Simulation summary

[HSE06] InGa₂Te₂ (space group Cm): theoretical band gap = 0.00 eV